Calculated properties

Crystal & Symmetry & Theory & Result \\
\hline
Ba3I2Te4 & C2/c, No. 15 & r²SCAN+rVV10 & unit cell volume 1502 Å³; number of formula units Z 4 \\
Ca3O4Zr2 & P-3m1, No. 164 & DFT (r2SCAN) & cell volume 130.0 Å³; number of atoms in the cell 9 \\
HfV2S4Se2 & P-3m1 & r²SCAN+D3(BJ) & unit-cell volume 181.5 Å³; number of atoms in the cell 9 \\
CdCs2Na2P2 & R-3m, No. 166 & optB88-vdW & unit cell volume (hexagonal axes) 747.4 Å³; number of formula units Z 3 \\
β-brass (CuZn) & - & SCAN & cell volume (Z = 1) 24.44 Å³; volume per atom 12.22 Å³ \\
Mg3S3Se2Zn2 & R3m, No. 160 & SevenNet-0 (machine-learned potential) & unit cell volume (hexagonal axes) 698.6 Å³; number of atoms in the cell 30 \\
Sr3B2S6 & C2/c & r²SCAN+rVV10 & cell volume V (44 atoms) 1012 Å³ \\
BeTe2Zn & Cmmm, No. 65 & DFT (r2SCAN) & conventional cell volume (Z = 4) 429.8 Å³ \\
PdCrO2 & R-3m & PBE+D3 & unit cell volume (hexagonal axes) 132.5 Å³; number of atoms in the cell 12 \\
AsGa2In2N3 & Pm, No. 6 & PET-OMAD-S (machine-learned potential) & unit cell volume (8 atoms) 126.9 Å³ \\
K2CuAgC4 & P42/mnm & DFT (r2SCAN) & unit-cell volume (16 atoms) 376.5 Å³ \\
SnV3 & Cmcm, No. 63 & DFT (r2SCAN) & unit cell volume (16 atoms) 247.7 Å³ \\
trirutile nickel tantalate & - & B3LYP & conventional cell volume 208.6 Å³; number of atoms in the cell 18; volume per atom 11.59 Å³ \\
B4BeTi2 & Immm, No. 71 & DFT (r2SCAN) & unit-cell volume 129.4 Å³; number of formula units Z 2; volume per atom 9.240 Å³ \\
CMoNTa & P-3m1, No. 164 & DFT (PBEsol) & conventional cell volume 84.13 Å³; number of atoms in the cell 8 \\
SnGeSi2O8 & Immm & MACE-MPA-0+D3(BJ) (machine-learned potential) & volume of the conventional unit cell 225.8 Å³; number of formula units Z 2; volume per atom 9.410 Å³ \\
TiTaNbC3 & Imm2 & r²SCAN+SOC & volume of the conventional unit cell (12 atoms) 130.1 Å³; volume per atom 10.85 Å³ \\
NaO2PdRb & P2_1/m, No. 11 & DFT (r2SCAN) & volume of the unit cell 153.3 Å³; number of formula units Z 2; volume per atom 15.33 Å³ \\
TaTi & Pm-3m, No. 221 & DFT (r2SCAN) & cell volume V 34.73 Å³; number of formula units Z 1 \\
CuMoPt2 & Pmmm, No. 47 & hybrid DFT (HSE06) & cell volume (4 atoms) 57.08 Å³ \\
HgMgS2 & P3m1 & PBE+D3(BJ) & conventional cell volume 96.17 Å³; number of atoms in the cell 4 \\
Ba2HfO6Zr & P4/mmm, No. 123 & DFT (PBE) & unit cell volume 150.5 Å³; number of atoms in the cell 10 \\
Al4Si2SeS & I-4 & hybrid DFT (HSE06) & unit-cell volume 359.2 Å³; number of formula units Z 2 \\
AuGeSrZn2 & I4mm, No. 107 & vdW-DF-C09 & unit-cell volume (10 atoms) 201.0 Å³ \\